Calculated properties

1. Zr$_{2}$Si (I4/mcm): r2SCAN magnetic moment 0.00 μB per atom